Calculated properties

LiZn2InS4 [I-42m, tetragonal] by hybrid DFT (HSE06) → calculated bandgap energy 3.27 eV